r2SCAN+rVV10 gives FrCdCmSe3 in Cmcm a formation energy relative to the convex hull of 0.0 meV/atom, a ρ of 6.95 g/cc, a total magnetic moment of 0.00 μB per formula unit and a formation energy with SOC of -1.518 eV atom⁻¹.

r2SCAN predicts that Ba2PdTeO6 in C2/m has a formation energy relative to the convex hull of 62 meV/atom, a cohesion energy of 4.64 eV atom⁻¹, a ρ of 6.71 g/cc and a formation energy with SOC of -1.887 eV atom⁻¹.

r2SCAN+rVV10 predicts that lithium silver palladium bromide (LiAgPdBr6) in P-31c has a formation energy relative to the convex hull of 15 meV/atom, a cohesion energy of 2.66 eV atom⁻¹ and a ρ of 5.18 g/cc.

r2SCAN+rVV10 gives chromium selenide (Cr2Se9) in C2/c a formation energy relative to the convex hull of 158 meV/atom, a cohesion energy of 3.11 eV atom⁻¹ and a ρ of 4.91 g/cc.

r2SCAN+U gives Fr2NaTiF6 in C2/m a formation energy relative to the convex hull of 0.0 meV/atom, a ρ of 5.73 g/cc and a formation energy with SOC of -3.324 eV atom⁻¹.

r2SCAN+rVV10 predicts that K3CmBr6 in P21/c has a formation energy relative to the convex hull of 31 meV/atom, a cohesion energy of 3.60 eV atom⁻¹, a ρ of 3.98 g/cc, a total magnetic moment of 7 μB per formula unit and a formation energy with SOC of -2.010 eV atom⁻¹.

r2SCAN+rVV10 predicts that cesium titanium bromide (Cs2TiBr6) in Fm-3m has a formation energy relative to the convex hull of 0.0 meV/atom, a cohesion energy of 3.47 eV atom⁻¹ and a ρ of 4.40 g/cc.

r2SCAN predicts that Rb4CuZn3F12 in I4/mmm has a formation energy relative to the convex hull of 12 meV/atom, a cohesion energy of 3.79 eV atom⁻¹ and a ρ of 4.96 g/cc.

r2SCAN+rVV10 gives rubidium lutetium iron sulfide (RbLuFeS3) in P21/m a formation energy relative to the convex hull of 19 meV/atom, a cohesion energy of 4.85 eV atom⁻¹ and a ρ of 4.54 g/cc.

r2SCAN+rVV10 predicts that LiSn(NH2)3 in P21/c has a formation energy relative to the convex hull of 0.0 meV/atom, a cohesion energy of 3.44 eV atom⁻¹, a ρ of 2.49 g/cc and a formation energy with SOC of -0.392 eV atom⁻¹.

r2SCAN+rVV10 gives francium rubidium bromide (Fr4RbBr5) in Immm a formation energy relative to the convex hull of 51 meV/atom, a ρ of 4.77 g/cc and a formation energy with SOC of -1.940 eV atom⁻¹.

r2SCAN gives Ho2Sn2O7 pyrochlore (remark: 4f levels left out) a formation energy relative to the convex hull of 0.0 meV/atom, a ρ of 8.13 g/cc and a formation energy with SOC of -2.862 eV atom⁻¹.

r2SCAN+U predicts that Fe3V(PO4)4 in Pm has a formation energy relative to the convex hull of 12 meV/atom and a ρ of 3.59 g/cc.

r2SCAN predicts that CaTiOsO6 in C2 has a formation energy relative to the convex hull of 42 meV/atom, a cohesion energy of 5.91 eV atom⁻¹, a ρ of 5.48 g/cc and a formation energy with SOC of -2.361 eV atom⁻¹.

r2SCAN+rVV10 gives PON3F2 in P-1 a formation energy relative to the convex hull of 321 meV/atom, a cohesion energy of 4.38 eV atom⁻¹ and a ρ of 2.27 g/cc.

r2SCAN predicts that lanthanum iridium oxide (La2IrO6) in P21/c has a formation energy relative to the convex hull of 0.0 meV/atom, a cohesion energy of 6.03 eV atom⁻¹, a ρ of 7.12 g/cc and a formation energy with SOC of -2.483 eV atom⁻¹.

r2SCAN predicts that BaRh2Ge4S6 in Pbca has a formation energy relative to the convex hull of 13 meV/atom, a cohesion energy of 4.43 eV atom⁻¹ and a ρ of 5.27 g/cc. In the lab, BaRh2Ge4S6 (orthorhombic) shows a density of 5.36 g/cm³ (calculated from X-ray cell).

r2SCAN+rVV10 predicts that PaBr2Cl2 in Cmmm has a formation energy relative to the convex hull of 99 meV/atom, a cohesion energy of 4.38 eV atom⁻¹, a ρ of 4.70 g/cc and a formation energy with SOC of -1.905 eV atom⁻¹.

r2SCAN+U predicts that silver copper platinum oxide (Ag2CuPtO4) in P2/m has a formation energy relative to the convex hull of 0.0 meV/atom, a ρ of 8.51 g/cc and a formation energy with SOC of -0.575 eV atom⁻¹.

r2SCAN+rVV10 predicts that BaSe2S in P-421m has a formation energy relative to the convex hull of 52 meV/atom, a cohesion energy of 3.91 eV atom⁻¹ and a ρ of 4.96 g/cc.

r2SCAN predicts that Na2CaAsF in P4/mmm has a formation energy relative to the convex hull of 41 meV/atom, a cohesion energy of 3.37 eV atom⁻¹ and a ρ of 3.15 g/cc.

r2SCAN predicts that SbO2F in Pnna has a formation energy relative to the convex hull of 132 meV/atom, a cohesion energy of 3.87 eV atom⁻¹, a ρ of 5.10 g/cc and a formation energy with SOC of -1.587 eV atom⁻¹.

r2SCAN+U predicts that cobalt oxide (CoO2) in Pnma has a formation energy relative to the convex hull of 180 meV/atom and a ρ of 5.26 g/cc.

r2SCAN+rVV10 predicts that CuAlBrCl3 in P1 has a formation energy relative to the convex hull of 37 meV/atom, a cohesion energy of 3.53 eV atom⁻¹ and a ρ of 3.12 g/cc.